Calculated properties

Compound; Space group; Functional; Remark; Net magnetic moment [μB per atom]
NaLaAu2Sb2; P-3m1; r2SCAN+rVV10; -; 0.00
TlGaCr2O8; C2/m; r2SCAN; -; 0.00
Bi₂Sb₂Te₃Se₃; R3̄m; r2SCAN+D4; -; 0.00
FeCoCl₄; Imma; r2SCAN+rVV10; the magnetic order is undecided; 1.17
IrNi₂Hf₃H₃; P1̄; r2SCAN; -; 0.00
TaLa₂SbO₈; P1̄; HSE06; -; 0.00
Li3NiCu5Ge3; P-6m2; r2SCAN; -; 0.00
WBe₄N₄; R3m; PBE; -; 0.00
Cs₂TeSe₂; Imm2; r2SCAN+rVV10; -; 0.00
Pt₅S₂Br₆; Immm; r2SCAN+rVV10; -; 0.00
CaCoNi2; R-3m; r2SCAN; -; 0.65
TiBe12; I4/mmm; r2SCAN+rVV10; -; 0.00